Computed values

compound; space group; functional; result; lab value
Ca3NbAu4; P4/mmm; DFT (r2SCAN); "elastic stiffness coefficient c33 111.4 GPa; elastic stiffness coefficient c44 23.93 GPa; VRH Poisson's ratio 0.380"; -
Mg4SSe2Te; P-4m2; DFT (LDA); "elastic stiffness coefficient c33 54.61 GPa; elastic stiffness coefficient c44 21.05 GPa; VRH Poisson's ratio 0.365; polycrystalline longitudinal elastic wave velocity vl 4.569 km s⁻¹; shear sound speed (polycrystalline) 2.104 km s⁻¹; Debye temperature from elastic wave velocities 238.4 K"; -
As2Se3; P-3m1; PBEsol+D3(BJ); "elastic stiffness coefficient c33 87.07 GPa; elastic stiffness coefficient c44 19.19 GPa; VRH Poisson's ratio 0.301"; As2Se3 (amorphous, glass): Poisson's ratio 0.288
VMo7; P4/mmm; hybrid DFT (HSE06); "elastic stiffness coefficient c33 524.5 GPa; elastic stiffness coefficient c44 107.5 GPa; VRH Poisson's ratio 0.298; polycrystalline longitudinal elastic wave velocity vl 6.781 km s⁻¹; shear sound speed (polycrystalline) 3.640 km s⁻¹; Debye temperature from elastic wave velocities 489.6 K"; -
MgScZr; P4/nmm; DFT (PBEsol); "elastic stiffness coefficient c33 83.91 GPa; elastic stiffness coefficient c44 49.69 GPa; VRH Poisson's ratio 0.270; polycrystalline longitudinal elastic wave velocity vl 5.102 km s⁻¹; shear sound speed (polycrystalline) 2.862 km s⁻¹; Debye temperature from elastic wave velocities 335.6 K"; -
YB6; Pm-3m; PBE+D3; "elastic stiffness coefficient c33 478 GPa; elastic stiffness coefficient c44 34.4 GPa; elastic stiffness coefficient c66 34.4 GPa"; -
NaPSe2; R3m; DFT (PBEsol); "elastic stiffness coefficient c33 83.44 GPa; elastic stiffness coefficient c44 18.24 GPa; VRH Poisson's ratio 0.269; polycrystalline longitudinal elastic wave velocity vl 4.511 km s⁻¹; shear sound speed (polycrystalline) 2.534 km s⁻¹; Debye temperature from elastic wave velocities 303.3 K"; -
ScMo2B6; P6/mmm; HSE12; "elastic stiffness coefficient c33 424.2 GPa; elastic stiffness coefficient c44 214.9 GPa; VRH Poisson's ratio 0.204; polycrystalline longitudinal elastic wave velocity vl 9.572 km s⁻¹; shear sound speed (polycrystalline) 5.839 km s⁻¹; Debye temperature from elastic wave velocities 929.5 K"; -
K5AuI4; I4/mmm; DFT (PBEsol); "elastic stiffness coefficient c33 29.82 GPa; elastic stiffness coefficient c44 3.24 GPa; VRH Poisson's ratio 0.290; polycrystalline longitudinal elastic wave velocity vl 2.376 km s⁻¹; shear sound speed (polycrystalline) 1.293 km s⁻¹; Debye temperature from elastic wave velocities 123.7 K"; -
Rb2CuCl4; Cmce; HSE06+D3; "elastic stiffness coefficient c33 33.2 GPa; elastic stiffness coefficient c44 15.7 GPa; elastic stiffness coefficient c66 3.8 GPa"; -
TbN; Fm-3m; DFT (LDA); "elastic stiffness coefficient c33 394 GPa; elastic stiffness coefficient c44 122 GPa; elastic stiffness coefficient c66 122 GPa"; -
LaTi2Ni; P4/mmm; DFT (PBEsol); "elastic stiffness coefficient c33 122.0 GPa; elastic stiffness coefficient c44 36.24 GPa; directionally averaged bare plasma frequency 3.869 eV; ab-plane unscreened plasma frequency 4.045 eV; bare c-axis plasma frequency ωp,c 3.492 eV; direction-averaged ρλ 10.78 10⁻¹⁶ Ω m²"; -
triclinic CuWO4; -; hybrid DFT (HSE06); "elastic stiffness coefficient c33 184 GPa; elastic stiffness coefficient c44 78.5 GPa; elastic stiffness coefficient c66 72.2 GPa"; -
RuPb2; I4/mcm; hybrid DFT (HSE06); "elastic stiffness coefficient c33 167.4 GPa; elastic stiffness coefficient c44 36.47 GPa; highest Γ-point phonon frequency of the simulation cell 186.9 cm-1; VRH Poisson's ratio 0.309; polycrystalline longitudinal elastic wave velocity vl 3.520 km s⁻¹; shear sound speed (polycrystalline) 1.850 km s⁻¹"; -
Ti5Ru4Al; P4/mmm; hybrid DFT (HSE06); "elastic stiffness coefficient c33 243.3 GPa; elastic stiffness coefficient c44 110.7 GPa; VRH Poisson's ratio 0.280; polycrystalline longitudinal elastic wave velocity vl 6.689 km s⁻¹; shear sound speed (polycrystalline) 3.699 km s⁻¹; Debye temperature from elastic wave velocities 502.8 K"; -
perovskite KNiF3; -; r²SCAN+U; "elastic stiffness coefficient c33 165 GPa; elastic stiffness coefficient c44 38.9 GPa; elastic stiffness coefficient c66 38.9 GPa"; -
alpha-Al2O3; -; LAK; "elastic stiffness coefficient c33 517 GPa; elastic stiffness coefficient c44 154 GPa; elastic stiffness coefficient c66 174 GPa"; C33 498.1 GPa (single crystal, 300 K), C44 147 GPa (sapphire, single crystal), C66 167 GPa (trigonal, single crystal)
sylvanite (AgAuTe4); -; vdW-DF3-opt2; "elastic stiffness coefficient c33 94.7 GPa; elastic stiffness coefficient c44 17.6 GPa; elastic stiffness coefficient c66 34.4 GPa"; -
cubic SrTiO3; Pm-3m; LAK; "elastic stiffness coefficient c33 341 GPa; elastic stiffness coefficient c44 123 GPa; elastic stiffness coefficient c66 123 GPa"; C44 123.6 GPa (single crystal, 293 K, ultrasonic)
Ca2Cu2AsSb; P-6m2; DFT (LDA); "elastic stiffness coefficient c33 76.12 GPa; elastic stiffness coefficient c44 36.39 GPa; VRH Poisson's ratio 0.244; polycrystalline longitudinal elastic wave velocity vl 4.765 km s⁻¹; shear sound speed (polycrystalline) 2.773 km s⁻¹; Debye temperature from elastic wave velocities 335.1 K"; -
Y2CuAgC; P4/mmm; HISS; "elastic stiffness coefficient c33 184.3 GPa; elastic stiffness coefficient c44 27.01 GPa; VRH Poisson's ratio 0.311; polycrystalline longitudinal elastic wave velocity vl 4.850 km s⁻¹; shear sound speed (polycrystalline) 2.540 km s⁻¹; Debye temperature from elastic wave velocities 316.2 K"; -
cubic Laves phase LaAl2; -; r²SCAN+D4; "elastic stiffness coefficient c33 150 GPa; elastic stiffness coefficient c44 43.9 GPa; elastic stiffness coefficient c66 43.9 GPa"; -
Mg2SiTe4; I-42m; DFT (PBEsol); "elastic stiffness coefficient c33 24.06 GPa; elastic stiffness coefficient c44 14.40 GPa; VRH Poisson's ratio 0.334; polycrystalline longitudinal elastic wave velocity vl 2.869 km s⁻¹; shear sound speed (polycrystalline) 1.431 km s⁻¹; Debye temperature from elastic wave velocities 148.2 K"; -
Ba4In; I4/m; DFT (r2SCAN); "elastic stiffness coefficient c33 26.99 GPa; elastic stiffness coefficient c44 8.92 GPa; VRH Poisson's ratio 0.260; polycrystalline longitudinal elastic wave velocity vl 2.195 km s⁻¹; shear sound speed (polycrystalline) 1.251 km s⁻¹; Debye temperature from elastic wave velocities 109.1 K"; -